formula & space group & theory & result \\
\hline
LiLuS$_2$ & R$\bar{3}$m, no. 166 & DFT-r2SCAN & unit cell volume (hexagonal axes) 232.8 Å³; number of formula units Z 3 \\
SrF$_2$ & P4$_2$/mnm, no. 136 & PET-MAD-S 1.6+D3(BJ) (machine-learned potential) & cell volume V 115.9 Å³; number of atoms in the cell 6; volume per atom 19.32 Å³ \\
BaSr3Pt5 & Pmc21 & DFT-r2SCAN & volume of the unit cell 466.0 Å³; number of atoms in the cell 18; volume per atom 25.89 Å³ \\
Ag$_2$CuSiTe$_4$ & I$\bar{4}$2m, no. 121 & DFT-r2SCAN & conventional cell volume (16 atoms) 459.2 Å³ \\
Pd$_2$Bi & Cmc2$_1$, no. 36 & DFT-PBEsol & unit cell volume 443.7 Å³; number of formula units Z 8; volume per atom 18.49 Å³ \\
Zr$_4$Rh$_3$Pd & Pm, no. 6 & DFT-r2SCAN & volume of the unit cell 146.5 Å³; number of formula units Z 1 \\
KW$_2$O$_4$F$_5$ & I$\bar{4}$2m, no. 121 & HSE06+D3 & volume of the conventional unit cell 730.1 Å³; number of atoms in the cell 48 \\
CaYRh2 & Fm-3m & DFT (LDA) & unit-cell volume (Z = 4) 294.6 Å³ \\